Computed values

Formula & Space group & Functional & Result \\
\hline
SrCa2S3 & P-3m1 & r²SCAN+SOC & ΔSO 0.095 eV; valence-band spin splitting 0.00 meV; valence-band spin-splitting strength αv 0.00 eV Å; CB spin splitting 0.00 meV; k-linear conduction-band spin-splitting coefficient 0.00 eV Å \\
ordered Mg0.75Cd0.25Te & P-43m & r²SCAN+SOC & ΔSO 0.82 eV; valence-band spin splitting 0.00 meV; CB spin splitting 0.00 meV \\